First-principles data

- TaVC2 (I41/amd): r2SCAN volume of the conventional unit cell (Z = 4) 163.7 Å³
- TaCo4Au (F-43m): MACE-MPA-0 (machine-learned potential) volume of the conventional unit cell (Z = 4) 306.0 Å³
- NaSr2AsI2 (P-6m2): PBEsol volume of the conventional unit cell (Z = 1) 208.3 Å³
- PbPO3F (P31): r2SCAN volume of the conventional unit cell 324.5 Å³, number of formula units Z 3